First-principles data

monoclinic Cu₅AgNi₂ (space group C2/m) | HISS (remark: another spin order may be lower) | net moment per formula unit 1.82 μB